DFT results

r2SCAN predicts that tetragonal CaRu2Si2Sr [P4mm] has an unscreened free-electron (Drude) plasma energy of 2.02 eV, a lowest bare plasma energy over all polarisations of 1.38 eV, a first (lowest) plasmon energy of 15.52 eV, a fraction of incident sunlight absorbed by an opaque specimen of 52 %, a daylight transmission at 10 nm thickness of 37 % and an energy width ΔE of the hyperbolic window of 0.05 eV.
r2SCAN+rVV10 predicts that orthorhombic Ca4Pt [Cmce] has an unscreened free-electron (Drude) plasma energy of 2.57 eV, a lowest bare plasma energy over all polarisations of 2.50 eV, a first (lowest) plasmon energy of 7.27 eV, a negative of the ratio of the real to the imaginary part of the permittivity at 633 nm of 1.2, a fraction of incident sunlight absorbed by an opaque specimen of 32 % and a daylight transmission at 10 nm thickness of 55 %.